Simulation summary

| compound | symmetry | case | functional | remark | result |
|---|---|---|---|---|---|
| Ag2ZnSiTe4 | I-42m | - | r²SCAN+rVV10 | - | convex hull distance ΔE_hull 34 meV/atom; atomisation energy per atom 3.02 eV atom⁻¹; volumetric mass density 5.78 g/cm³; SOC-corrected formation energy -0.155 eV atom⁻¹ |
| CsLi6TaO6 | R-3m | - | r2SCAN | - | ΔH_f -2.35 eV atom⁻¹ |
| RbInVBr6 | P-31c | - | r²SCAN+U+rVV10 | - | m_h* (ab plane) 13 m0 |
| Y3Au3Sb4 | I-43d | Vac_Sb | r²SCAN with HSE06 band edges | further charges may be stable | number of singly occupied orbitals in the +1 charge state 0.00; number of singly occupied orbitals in the 0 charge state 1; number of singly occupied orbitals in the -2 charge state 1 |